DFT results

r²SCAN+rVV10 predicts that an orthorhombic ordered SnTe$_{0.75}$Se$_{0.25}$(010) slab (Cmmm) (top layer Sn$_{2}$TeSe, then Sn$_{2}$Te$_{2}$ and, on the other side, top layer Sn$_{2}$Te$_{2}$, then Sn$_{2}$TeSe) has an average surface energy of 0.33 J m-2 and a directionally averaged mean tensile surface stress f of -0.2 N/m.
r2SCAN predicts that orthorhombic MgAg$_{3}$Zn$_{2}$ (Cmmm) has a Fermi-level density of states of 0.23 per eV per atom.